Simulation summary

Compound  Symmetry  Case  Functional  Remark  Result
orthorhombic CaH2  -  Na at the Ca position (NaCa)  r2SCAN with HSE06 band edges  -  transition level above valence band (+1/-1) 1.39 eV; transition level below conduction band (+1/-1) 2.66 eV
Cmce Bi2TeO6 (010) with a Fd-3m Si (100) overlayer  -  -  r2SCAN+rVV10  -  work of separation 3.67 J/m²; shortest distance across 1.64 Å; interface dipole -1.41 eV
GeS2  I-42d  P at the S position (PS)  r2SCAN with HSE06 band edges  -  zero phonon line (hole capture at charge -1) 1.91 eV; relaxation energy (hole capture at charge -1) 0.34 eV; mean phonon energy (hole capture at charge -1) 43 meV; lower bound on the Huang Rhys factor (hole capture at charge -1) 7.9; classical barrier to nonradiative capture (hole capture at charge -1) 1.82 eV; emission peak if radiative (hole capture at charge -1) 1.57 eV
VPt2N (vanadium platinum nitride)  R3m  -  r2SCAN  the magnetic order is undecided  magnetic moment 0.05 μB/atom
MgZn2O3 (magnesium zinc oxide)  Cc  (101) slab, terminated by MgZn2O3 over MgZn2O3  r2SCAN  -  mean surface energy 1.28 J/m²; mean tensile surface stress averaged over directions -0.8 N/m
AgCuZnSiTe4  I-4  Cu vacancy, in the growth that favours it most  r2SCAN+rVV10 with HSE06 band edges  -  formation energy with Fermi level in mid gap -0.21 eV
As4BeMgSi2  I-4  -  r2SCAN  -  shear modulus 43.6 GPa; Young's modulus 109 GPa; Poisson ratio 0.25; density 3.82 g/cm³; hydrostatic bulk modulus 73.4 GPa; universal anisotropy index 0.43
largely disordered HfNi on a-ZrO2, with 4.5 O/nm² at the interface  -  -  r2SCAN  a learned potential made the glass  work function of the parted electrode 4.055 eV
SrTb2O4  Pnma  at 300 K  r2SCAN  -  frequency below which heat is carried (50%) 58 cm-1; frequency below which heat is carried (90%) 145 cm-1
Cs2KYH6 (cesium potassium yttrium hydride)  R-3m  (10-14) slab  r2SCAN  -  surface energy 0.24 J/m2
NaY(BH4)4  C2221  -  r2SCAN  -  gap slope with pressure -1196 meV/GPa; calculated gap slope with log volume 2.98 eV; calculated least direct gap slope with log volume 3.49 eV; hydrostatic bulk modulus 2.5 GPa
Ba2BiInS5 (barium bismuth indium sulfide)  Cmc2_1  temperature: 300 K  r2SCAN+rVV10  -  lattice thermal conductivity within one 100 nm grain (a) 2.2 W/(m K); lattice thermal conductivity within one 100 nm grain (b) 0.69 W/(m K); lattice thermal conductivity within one 100 nm grain (c) 0.83 W/(m K)